DFT results

Task: estimate the PBEsol result for GaNi₄Y in Cmmm.
Answer: formation energy -0.51 eV/atom